* GaHf$_2$P [P6$_3$/mmc]: MACE-MPA-0 (machine-learned potential) lowest optical phonon frequency at Γ (imaginary shown as negative) 58.81 cm-1